DFT results

According to DFT (PBEsol), tetragonal MnPd5Si (space group P4/mmm) ((001) plane strained biaxially by +3.6%) has a DOS within ~0.2 eV of EF of 0.337 states/eV per atom, a spin polarization near the Fermi level of 16.48 %, a largest local spin magnetic moment μ_spin of 3.858 μB, an E_MCA (positive: easy axis, negative: easy plane) of -0.032 meV atom⁻¹, a MAE per unit volume (positive for easy-axis anisotropy) of -0.338 MJ/m³ and an orbital moment of the most magnetic element of 0.013 μB.
At the r2SCAN meta-GGA level, tetragonal Zr5Ni3 (space group P4/mmm) shows a DOS within ~0.2 eV of EF of 0.989 states/eV per atom.
According to r2SCAN+SOC, tetragonal HfAu5Al4 (space group P4/mmm) has a DOS within ~0.2 eV of EF of 0.385 states/eV per atom.
According to r2SCAN+SOC, tetragonal Ti4RhPd (space group P4/mmm) has a DOS within ~0.2 eV of EF of 0.619 states/eV per atom.